Simulation summary

When LiZnP (F-43m) is calculated with AFQMC on cohesion (with the RPA's size correction), the AFQMC cohesive energy is 2.83 eV atom⁻¹ and the fraction of the cohesive energy due to electron correlation is 46 %.